DFT results

Crystal & Space group & Case & Method & Result & measured \\
\hline
hexagonal ScLuO3 & P-6m2, No. 187 & - & r2SCAN meta-GGA & formation enthalpy -3.63 eV/atom & - \\
orthorhombic dichromium boride (Cr2B) & Pnma, No. 62 & - & r2SCAN meta-GGA & largest sphere-integrated spin magnetic moment 1.07 μ_B & - \\
monoclinic BaMg3Zn2 & C2/m, No. 12 & - & r2SCAN meta-GGA & number of electrons in occupied 5p states per Ba atom 6.0; occupied Ba 5p band centre relative to EF -13.87 eV; number of electrons in occupied 3d states per Zn atom 10; occupied Zn 3d band centre relative to EF -7.26 eV & - \\
tetragonal MgZrZn & P4/nmm, No. 129 & - & r2SCAN meta-GGA & ρ_calc 5.139 g/cm³; average nearest-neighbor distance 2.849 Å; lattice constant a 3.136 Å; c-axis lattice parameter 11.89 Å; mean distance between the zirconium site and the 13 closest atoms 3.144 Å & - \\
hexagonal GaHf3N2 & P6_3/mmc, No. 194 & - & r2SCAN meta-GGA & interband contribution to ε2 at 3 eV 12; interband contribution to ε2 at 5 eV 5.4 & - \\
orthorhombic Ba2LaSnSe5 & Cmc2_1, No. 36 & - & HSE06 hybrid DFT & calculated bandgap energy 0.00 eV & - \\
orthorhombic Y4IrGa3 & Pmm2, No. 25 & - & r2SCAN meta-GGA & formation enthalpy -0.77 eV/atom & - \\
rhombohedral MgBiO3 & R-3, No. 148 & - & DFT (PBEsol) & θD from elastic constants 430.5 K & - \\
rhombohedral AgBiSe2 & R-3m & - & r²SCAN+rVV10 & ρ_calc 8.08 g/cm³; formation energy with respect to competing phases -9 meV/atom; cohesive energy 3.11 eV/atom & AgBiSe2 (P-3m1): density 7.95 g/cm³ (300 K, X-ray density) \\
Y6Ge3SeS2 & C2/m & neutral S vacancy, S-rich & r2SCAN meta-GGA & formation enthalpy 5.17 eV & - \\
Co5Ni & C2/m & - & r2SCAN meta-GGA & volume scaling exponent of the magnetic moment 0.52; hydrostatic bulk modulus 205 GPa & - \\
BaHfS3 & R-3c & - & r2SCAN meta-GGA & average net Bader charge per Ba atom 1.55 e; average net Bader charge per Hf atom 2.27 e; average net Bader charge per S atom -1.27 e & - \\